{"formula": "BaSr2Au6", "sg": "P6/mmm", "xc": "r2SCAN", "convex hull distance ΔE_hull [meV atom⁻¹]": 10, "cohesion energy [eV per atom]": 3.70, "total DOS at the Fermi energy [per eV per atom]": 0.30, "γ_band [mJ/(mol K²)]": 6.30, "volumetric mass density [g/cm³]": 10.39, "formation energy with SOC [eV per atom]": -0.777}
{"formula": "yttrium oxyorthogermanate (Y2GeO5)", "sg": "P21/c", "xc": "r2SCAN", "vibrational entropy S_vib at T = 50 K [J/(mol K)]": 8.0, "vibrational entropy S_vib at T = 100 K [J/(mol K)]": 36.0, "vibrational entropy S_vib at T = 200 K [J/(mol K)]": 100.0, "vibrational entropy S_vib at T = 298 K [J/(mol K)]": 155.2, "vibrational entropy S_vib at T = 600 K [J/(mol K)]": 275.2, "vibrational entropy S_vib at T = 1000 K [J/(mol K)]": 372.0}
{"formula": "Co3NiAl2", "sg": "Cm", "case": "+0.8% isotropic strain within the (100) plane", "xc": "PBEsol+DMFT", "linear specific heat coefficient γ [mJ/(mol K²)]": 42.606}
{"formula": "MnCo3Pt4", "sg": "Pmma", "xc": "r2SCAN", "convex hull distance ΔE_hull [meV atom⁻¹]": 61, "cohesion energy [eV per atom]": 5.27, "total DOS at the Fermi energy [per eV per atom]": 0.54, "γ_band [mJ/(mol K²)]": 10.16, "volumetric mass density [g/cm³]": 15.36, "formation energy with SOC [eV per atom]": -0.243}
{"formula": "VSiTe", "sg": "P4/nmm", "case": "two-dimensional (2D) nanosheet, 3-layer", "xc": "PBEsol+DMFT", "linear specific heat coefficient γ [mJ/(mol K²)]": 6.909}
{"formula": "LiYb2Cl5", "sg": "C2/c", "xc": "r2SCAN", "vibrational entropy S_vib at T = 50 K [J/(mol K)]": 42.4, "vibrational entropy S_vib at T = 100 K [J/(mol K)]": 113.6, "vibrational entropy S_vib at T = 200 K [J/(mol K)]": 224.0, "vibrational entropy S_vib at T = 298 K [J/(mol K)]": 297.6, "vibrational entropy S_vib at T = 600 K [J/(mol K)]": 432.8, "vibrational entropy S_vib at T = 1000 K [J/(mol K)]": 534.4}
{"formula": "Ru5Ir3", "sg": "Pmm2", "xc": "r2SCAN", "convex hull distance ΔE_hull [meV atom⁻¹]": 31, "cohesion energy [eV per atom]": 6.63, "total DOS at the Fermi energy [per eV per atom]": 0.80, "γ_band [mJ/(mol K²)]": 14.96, "volumetric mass density [g/cm³]": 16.32, "formation energy with SOC [eV per atom]": -0.027}
{"formula": "La3As2S", "sg": "Immm", "xc": "r²SCAN+rVV10", "convex hull distance ΔE_hull [meV atom⁻¹]": 0.0, "cohesion energy [eV per atom]": 5.73, "total DOS at the Fermi energy [per eV per atom]": 0.30, "γ_band [mJ/(mol K²)]": 4.26, "volumetric mass density [g/cm³]": 5.91}
{"formula": "Sr2CaSi2", "sg": "P4/mbm", "xc": "r2SCAN", "convex hull distance ΔE_hull [meV atom⁻¹]": 92, "cohesion energy [eV per atom]": 3.46, "total DOS at the Fermi energy [per eV per atom]": 0.67, "γ_band [mJ/(mol K²)]": 7.85, "volumetric mass density [g/cm³]": 3.01}
{"formula": "NbZr3C4", "sg": "Pmmm", "xc": "PBEsol+DMFT", "linear specific heat coefficient γ [mJ/(mol K²)]": 4.400}
{"formula": "amorphous Zr0.49Si0.35Hf0.16O2", "xc": "r²SCAN+rVV10", "remark": "a learned potential made the glass", "vibrational entropy at 300 K [k_B per atom]": 2.08, "zero-point vibrational energy [meV atom⁻¹]": 80.8}
{"formula": "Y2Zn7Ga", "sg": "P-4m2", "xc": "r2SCAN", "convex hull distance ΔE_hull [meV atom⁻¹]": 30, "cohesion energy [eV per atom]": 2.54, "total DOS at the Fermi energy [per eV per atom]": 0.45, "γ_band [mJ/(mol K²)]": 10.7, "volumetric mass density [g/cm³]": 6.61}
{"formula": "HfTi2Ge", "sg": "Cmcm", "xc": "r2SCAN", "cohesion energy [eV per atom]": 5.46, "total DOS at the Fermi energy [per eV per atom]": 0.69, "γ_band [mJ/(mol K²)]": 6.52, "volumetric mass density [g/cm³]": 8.14, "formation energy with SOC [eV per atom]": -0.560}
{"formula": "MnZn", "sg": "P4/nmm", "xc": "r2SCAN", "convex hull distance ΔE_hull [meV atom⁻¹]": 48, "cohesion energy [eV per atom]": 2.41, "total DOS at the Fermi energy [per eV per atom]": 0.40, "γ_band [mJ/(mol K²)]": 1.88, "volumetric mass density [g/cm³]": 6.99}
{"formula": "YNiSn", "sg": "P-62m", "xc": "r2SCAN", "convex hull distance ΔE_hull [meV atom⁻¹]": 25, "cohesion energy [eV per atom]": 4.69, "total DOS at the Fermi energy [per eV per atom]": 0.36, "γ_band [mJ/(mol K²)]": 2.52, "volumetric mass density [g/cm³]": 7.43, "formation energy with SOC [eV per atom]": -0.683}
{"formula": "PrCo5P3", "sg": "Pnma", "xc": "r2SCAN", "convex hull distance ΔE_hull [meV atom⁻¹]": 17, "total DOS at the Fermi energy [per eV per atom]": 0.26, "γ_band [mJ/(mol K²)]": 5.40, "volumetric mass density [g/cm³]": 7.74, "M_tot (excl. 4f) [μB per formula unit]": 0.00}
{"formula": "ScPtAu2", "sg": "I4/mmm", "xc": "r2SCAN", "convex hull distance ΔE_hull [meV atom⁻¹]": 47, "cohesion energy [eV per atom]": 4.93, "total DOS at the Fermi energy [per eV per atom]": 0.41, "γ_band [mJ/(mol K²)]": 3.84, "volumetric mass density [g/cm³]": 15.42, "formation energy with SOC [eV per atom]": -0.794}
{"formula": "Ba2AgO2F", "sg": "R-3m", "xc": "PET-OMAD-S (machine-learned potential)", "lowest optical-branch frequency at the BZ center (negative for an imaginary mode) [cm⁻¹]": 44.13, "average linear CTE at room temperature [ppm/K]": 19.29, "Grüneisen coefficient at a temperature of 300 K": 1.646, "heat capacity C_p at room temperature [J/(mol K)]": 139.20, "entropy S at T = 298.15 K [J/(mol K)]": 213.24}
{"formula": "TiCoPtIn", "sg": "F-43m", "xc": "r2SCAN", "convex hull distance ΔE_hull [meV atom⁻¹]": 13, "cohesion energy [eV per atom]": 4.94, "total DOS at the Fermi energy [per eV per atom]": 0.24, "γ_band [mJ/(mol K²)]": 2.24, "volumetric mass density [g/cm³]": 11.12, "formation energy with SOC [eV per atom]": -0.565}
{"formula": "Rh8AuB5", "sg": "C2/m", "xc": "r2SCAN", "convex hull distance ΔE_hull [meV atom⁻¹]": 62, "cohesion energy [eV per atom]": 5.84, "total DOS at the Fermi energy [per eV per atom]": 0.45, "γ_band [mJ/(mol K²)]": 14.7, "volumetric mass density [g/cm³]": 10.76, "formation energy with SOC [eV per atom]": -0.273}
{"formula": "CuAl2Se3S", "sg": "P1", "xc": "r2SCAN", "convex hull distance ΔE_hull [meV atom⁻¹]": 70, "cohesion energy [eV per atom]": 3.87, "total DOS at the Fermi energy [per eV per atom]": 0.30, "γ_band [mJ/(mol K²)]": 4.90, "volumetric mass density [g/cm³]": 3.99}
{"formula": "MnFeGa2", "sg": "P4/mmm", "xc": "r2SCAN", "convex hull distance ΔE_hull [meV atom⁻¹]": 0.0, "cohesion energy [eV per atom]": 3.58, "total DOS at the Fermi energy [per eV per atom]": 0.44, "γ_band [mJ/(mol K²)]": 4.16, "volumetric mass density [g/cm³]": 7.74}
{"formula": "Y3Pd2Sn3", "sg": "Cmcm", "xc": "r2SCAN", "convex hull distance ΔE_hull [meV atom⁻¹]": 7, "cohesion energy [eV per atom]": 4.74, "total DOS at the Fermi energy [per eV per atom]": 0.31, "γ_band [mJ/(mol K²)]": 5.84, "volumetric mass density [g/cm³]": 7.37, "formation energy with SOC [eV per atom]": -0.948}
{"formula": "Au2SbF8", "sg": "C2/m", "xc": "r²SCAN+rVV10", "C_V at 50 K [J/(mol K)]": 74, "C_V at 100 K [J/(mol K)]": 138, "C_V at 200 K [J/(mol K)]": 199, "C_V at 298 K [J/(mol K)]": 229, "C_V at 600 K [J/(mol K)]": 261, "C_V at 1000 K [J/(mol K)]": 270}
{"formula": "Hf3Mn2Pd", "sg": "P4/mmm", "xc": "PBEsol+DMFT", "linear specific heat coefficient γ [mJ/(mol K²)]": 11.562}
{"formula": "amorphous Zr50Ti33W17 oxide", "xc": "r²SCAN+rVV10", "remark": "a learned potential made the glass", "vibrational entropy at 300 K [k_B per atom]": 2.24, "zero-point vibrational energy [meV atom⁻¹]": 72.0}
{"formula": "Mg3ZnO4", "sg": "R-3m", "xc": "r2SCAN", "C_V at 50 K [J/(mol K)]": 8.8, "C_V at 100 K [J/(mol K)]": 43.2, "C_V at 200 K [J/(mol K)]": 116.0, "C_V at 298 K [J/(mol K)]": 152.0, "C_V at 600 K [J/(mol K)]": 185.6, "C_V at 1000 K [J/(mol K)]": 194.4}
{"formula": "Lu6RuO12", "sg": "R-3", "xc": "r2SCAN", "vibrational entropy S_vib at T = 50 K [J/(mol K)]": 36, "vibrational entropy S_vib at T = 100 K [J/(mol K)]": 120, "vibrational entropy S_vib at T = 200 K [J/(mol K)]": 285, "vibrational entropy S_vib at T = 298 K [J/(mol K)]": 424, "vibrational entropy S_vib at T = 600 K [J/(mol K)]": 716, "vibrational entropy S_vib at T = 1000 K [J/(mol K)]": 950}
{"formula": "YPd4Al", "sg": "Cmmm", "xc": "r2SCAN", "convex hull distance ΔE_hull [meV atom⁻¹]": 86, "cohesion energy [eV per atom]": 4.87, "total DOS at the Fermi energy [per eV per atom]": 0.31, "γ_band [mJ/(mol K²)]": 4.44, "volumetric mass density [g/cm³]": 8.64}
{"formula": "Pd3AuO6", "sg": "Cmmm", "xc": "r2SCAN", "convex hull distance ΔE_hull [meV atom⁻¹]": 38, "cohesion energy [eV per atom]": 3.68, "total DOS at the Fermi energy [per eV per atom]": 0.23, "γ_band [mJ/(mol K²)]": 5.5, "volumetric mass density [g/cm³]": 8.72, "formation energy with SOC [eV per atom]": -0.406}
{"formula": "LaNbS4", "sg": "P2/c", "xc": "PET-MAD, harmonic, on a structure that the potential relaxed and DFT didn't", "MLIP ratio of the top to the bottom of the first phonon gap (1 if gapless)": 1.02, "MLIP zero-point energy E_ZPE [meV atom⁻¹]": 37.6, "vibrational entropy at 298 K from a machine-learning potential [J/(mol K)]": 184.8}
{"formula": "CuNi5Sb2", "sg": "I4/mmm", "xc": "PBEsol+DMFT", "linear specific heat coefficient γ [mJ/(mol K²)]": 28.976}